Calculated properties

1. KTl2CuCl5 (space group #108): r2SCAN+U+rVV10 energy above the convex hull 37 meV per atom, density 4.80 g/cm³, ΔH_f (incl. SOC) -1.202 eV per atom
2. filled skutterudite LaFe4As12 (space group Im-3): r2SCAN meta-GGA shear modulus 96.9 GPa, E 230 GPa, Poisson's coefficient ν 0.19, density 7.31 g/cm³, K 121 GPa, universal anisotropy index A^U 0.10
3. HfCu5Al7 (space group Imm2): r2SCAN meta-GGA Hf 5d partial density of states at the Fermi level per eV per Hf atom 0.75, Cu 3d partial density of states at the Fermi level per eV per Cu atom 0.056, Al 3p partial density of states at the Fermi level per eV per Al atom 0.18
4. C6H7CdI2NO (space group #2): r2SCAN+rVV10 electron DOS effective mass 4.6 m0, N_c at room temperature 2.4e+20 cm^-3, energy offset of the second conduction band from the first 0.14 eV, m_h 2.1 m0, effective hole mass for density of states calculations 4.5 m0, N_v at room temperature 2.4e+20 cm^-3